Simulation summary

HSE06 + spin-orbit coupling run on Ag3PO4 in C2/c, p-type conduction finished: Seebeck coefficient at 900 K (doping 1e+18 per cm³) = 740 μV/K, Seebeck coefficient at 900 K (doping 1e+19 per cm³) = 542 μV/K, Seebeck coefficient at 900 K (doping 1e+20 per cm³) = 344 μV/K, Seebeck coefficient at 900 K (doping 1e+21 per cm³) = 150 μV/K
r2SCAN + spin-orbit coupling run on AlGeTe in R-3m, electrons (remark: The undoped crystal's own electrons and holes change the coefficient by 10 μV/K or more up to 10¹⁸ per cm³ at 900 K, and the second set's often at heavier doping and lower temperature too. Those values hang on the gap, and on giving electrons and holes the same relaxation time. r2SCAN usually makes a gap too narrow. HSE06 gives these bands a gap of 1.19 eV) finished: Seebeck coefficient at 900 K (doping 1e+18 per cm³) = -533 μV/K, Seebeck coefficient at 900 K (doping 1e+19 per cm³) = -358 μV/K, Seebeck coefficient at 900 K (doping 1e+20 per cm³) = -210 μV/K, Seebeck coefficient at 900 K (doping 1e+21 per cm³) = -105 μV/K